{"compound": "CdBr2Cl3", "space_group": "P-1", "method": "r2SCAN+rVV10", "cell volume (Z = 4) [Å³]": 660.0}